DFT results

At the r²SCAN+rVV10 level, CsEuAsS3 (space group P21/c) shows a shear modulus of elasticity of 12.6 GPa, a tensile modulus of 32.6 GPa, a Poisson ratio of 0.29, a crystal density of 4.54 g/cm³, a K of 25.7 GPa and a universal anisotropy index A^U of 0.58.
At the r2SCAN meta-GGA level, BaPd2In3 (space group Cmcm, orthorhombic) shows a shortest Pd–In distance of 2.70 Å and a shortest Ba–In distance of 3.56 Å.
At the linear response in r²SCAN level, NiBe2Al4 (space group Cmcm, orthorhombic) shows an electron-phonon mass enhancement parameter λ at the r2SCAN level of 0.42.
At the HSE06 hybrid DFT level, ZnMn5S8 (space group F-43m, cubic) shows a calculated single-spin-channel band gap of 2.01 eV.